DFT results

compound & space group & system & method & result \\
\hline
triclinic Hf$_2$Zr$_6$CN$_7$ & No. 2 & Ti substitutional on Zr (site 3 of 3), 1 out of 12 & hybrid DFT (HSE06) & mean density of states in a window of roughly ±0.4 eV centred on E$_F$ 0.269 states/eV per atom \\
orthorhombic Tb$_2$SiO$_4$Se & No. 57 & evaluated at temperature T = 300 K & DFT (r2SCAN) & third-order anharmonic force in classically sampled thermal configurations as a percent of the harmonic force 14; percent of heat-carrying phonon scattering due to four-phonon processes 4; Wigner coherence term as a percentage of total κ$_L$ 9 \\
wurtz-stannite MgCu$_2$SiSe$_4$ & - & - & hybrid DFT (HSE06) & calculated lowest direct band-gap energy E$_{dir}$ 2.126 eV \\
Cu3NiO(PO4)2 & P21/c & - & r2SCAN+U & rigidity modulus 59.3 GPa; Young's modulus E 153 GPa; Poisson ratio 0.29; ρ 4.76 g/cc; inverse volume compressibility 123 GPa; universal anisotropy factor A$_U$ 0.21 \\